DFT results

1. tetragonal Al2PtRh2IrMn2 [I-4]: PBEsol cell volume (32 atoms) 434.1 Å³, volume per atom 13.57 Å³
2. monoclinic Ni2GeSi [P21]: PBEsol volume of the conventional unit cell 95.25 Å³, number of atoms in the cell 8
3. rhombohedral Co4Fe5Ge [R-3m]: r2SCAN unit cell volume (hexagonal axes, Z = 3) 343.5 Å³
4. tetragonal CuRuTi2 [P4mm]: r2SCAN+D3(BJ) unit cell volume (Z = 1) 56.41 Å³
5. monoclinic Ge4S2SeTe [Pm]: LDA volume of the conventional unit cell 170.5 Å³, number of atoms in the cell 8
6. tetragonal NiPt2Co [I4/mmm]: PBEsol volume of the unit cell 103.2 Å³, number of atoms in the cell 8
7. tetragonal CS2 [P42/mnm]: HSE06+D3 unit cell volume 185.9 Å³, number of atoms in the cell 6
8. CsCl-type AlCo: PBEsol unit-cell volume (2 atoms) 22.49 Å³
9. Bi3In3Se8 [R-3m]: r2SCAN+rVV10 cell volume V (hexagonal axes) 1257 Å³, number of atoms in the cell 42
10. cubic Sn2K2O3 [I213]: HSE06 unit-cell volume 596.4 Å³, number of formula units Z 4, volume per atom 21.30 Å³
11. monoclinic Al6ZnY2 [C2/m]: r2SCAN+SOC unit cell volume (18 atoms) 342.8 Å³, volume per atom 19.05 Å³
12. monoclinic C10H24P2O4 [C2/m]: r2SCAN+D3(BJ) (remark: doubtful: the cell isn't fully relaxed) volume of the unit cell (80 atoms) 744.5 Å³, volume per atom 9.306 Å³